Computed values

Formula & Symmetry & Theory & Remark & Result \\
\hline
Li2AuIn & No. 216 & HSE06 with spin–orbit coupling & - & Seebeck coefficient S (undoped, DOS scattering, 300 K) -2 μV K⁻¹; Seebeck coefficient S (undoped, DOS scattering, 600 K) -4 μV K⁻¹; Seebeck coefficient S (undoped, DOS scattering, 900 K) -5 μV K⁻¹ \\
LaAuSb2 & No. 129 & r²SCAN with spin–orbit coupling & The undoped crystal's own electrons and holes change the coefficient by 10 μV/K or more up to 10²¹ per cm³ at 300 K, up to 10²¹ at 600 K and up to 10²¹ at 900 K, and the second set's often at heavier doping and lower temperature too. Those values, of which some even have their sign reversed, hang on the overlap, and on giving electrons and holes the same relaxation time. r2SCAN can close a real gap. HSE06 gives these bands no gap & Seebeck coefficient S (undoped, DOS scattering, 300 K) -37 μV K⁻¹; Seebeck coefficient S (undoped, DOS scattering, 600 K) -52 μV K⁻¹; Seebeck coefficient S (undoped, DOS scattering, 900 K) -60 μV K⁻¹ \\
AgCu2TaS4 & No. 111 & r²SCAN with spin–orbit coupling & - & Seebeck coefficient S (undoped, DOS scattering, 900 K) 189 μV K⁻¹ \\
SrNb8O14 & No. 55 & r²SCAN with spin–orbit coupling & The undoped crystal's own electrons and holes change the coefficient by 10 μV/K or more up to 10¹⁸ per cm³ at 300 K, up to 10²⁰ at 600 K and up to 10²¹ at 900 K, and the second set's often at heavier doping and lower temperature too. Those values, of which some even have their sign reversed, hang on the gap, and on giving electrons and holes the same relaxation time. r2SCAN usually makes a gap too narrow. HSE06 gives these bands a gap of 0.92 eV & Seebeck coefficient S (undoped, DOS scattering, 300 K) -687 μV K⁻¹; Seebeck coefficient S (undoped, DOS scattering, 600 K) -390 μV K⁻¹; Seebeck coefficient S (undoped, DOS scattering, 900 K) -283 μV K⁻¹ \\
CuScZrSe4 & No. 74 & HSE06 with spin–orbit coupling & - & Seebeck coefficient S (undoped, DOS scattering, 300 K) -386 μV K⁻¹; Seebeck coefficient S (undoped, DOS scattering, 600 K) -221 μV K⁻¹; Seebeck coefficient S (undoped, DOS scattering, 900 K) -150 μV K⁻¹ \\
AgCuZnSiTe4 & No. 82 & HSE06 with spin–orbit coupling & - & Seebeck coefficient S (undoped, DOS scattering, 600 K) -295 μV K⁻¹; Seebeck coefficient S (undoped, DOS scattering, 900 K) -240 μV K⁻¹ \\
monoclinic indium(II) selenide & No. 12 & r²SCAN with spin–orbit coupling & - & Seebeck coefficient S (undoped, DOS scattering, 600 K) -324 μV K⁻¹; Seebeck coefficient S (undoped, DOS scattering, 900 K) -225 μV K⁻¹ \\
Ca4Bi2O & I4/mmm & HSE06 with spin–orbit coupling & - & Seebeck coefficient S (undoped, DOS scattering, 600 K) -168 μV K⁻¹; Seebeck coefficient S (undoped, DOS scattering, 900 K) -78 μV K⁻¹ \\
Au2SnS3 & No. 36 & r²SCAN with spin–orbit coupling & - & Seebeck coefficient S (undoped, DOS scattering, 900 K) 169 μV K⁻¹ \\
GeSeS & Pmm2 & HSE06 with spin–orbit coupling & - & Seebeck coefficient S (undoped, DOS scattering, 600 K) -729 μV K⁻¹; Seebeck coefficient S (undoped, DOS scattering, 900 K) -474 μV K⁻¹ \\
Ca2Bi2O2S3 & No. 12 & HSE06 with spin–orbit coupling & - & Seebeck coefficient S (undoped, DOS scattering, 900 K) 415 μV K⁻¹ \\
SrSi7P10 & No. 1 & HSE06 with spin–orbit coupling & - & Seebeck coefficient S (undoped, DOS scattering, 900 K) -737 μV K⁻¹ \\